First-principles data

NaSi₃BO₈ (P-1, no. 2) / B3LYP / cell volume: 302.9 Å³ / number of formula units Z: 2